## Ni3Mo2N4 (space group P-1, No. 2)
r2SCAN meta-GGA results
remark: the magnetic order is undecided
total magnetic moment: 0.19 μB per formula unit

## Fe2OsRh (space group Fm-3m, No. 225)
r2SCAN meta-GGA results
total magnetic moment: 0.00 μB per formula unit

## Mn4AsP3 (space group Pm, No. 6)
r2SCAN meta-GGA results
remark: the magnetic order is undecided
total magnetic moment: 0.02 μB per formula unit

## Ba5Bi2O9Br2 (space group R32, No. 155)
DFT (PBEsol) results
total magnetic moment: 0.00 μB per formula unit

## HfFeH3 (space group Cmcm, No. 63)
r2SCAN meta-GGA results
total magnetic moment: 0.00 μB per formula unit

## Co2B (space group Pnma)
OFR2 results
total magnetic moment: 1.49 μB per formula unit

## ilmenite TiSnO3
r2SCAN meta-GGA results
total magnetic moment: 0.00 μB per formula unit

## GeTiSe3 (space group R-3, No. 148)
MS0 results
remark: another spin order may be lower
total magnetic moment: 1.00 μB per formula unit

## K2PdAs2 (space group Cmcm, No. 63)
r2SCAN+rVV10 results
total magnetic moment: 0.00 μB per formula unit

## Y5In4 (space group P6_3/mcm, No. 193)
r2SCAN meta-GGA results
total magnetic moment: 0.77 μB per formula unit

## MgZn2S3 (space group Fdd2, No. 43)
r2SCAN+rVV10 results
total magnetic moment: 0.00 μB per formula unit

## Ca4GaGe (space group P4/mmm)
r2SCAN meta-GGA results
total magnetic moment: 1.0 μB per formula unit